Ti2VO5 [C2/c] / r²SCAN+U / VB1–VB2 splitting in the spin channel of the VBM 0.00 eV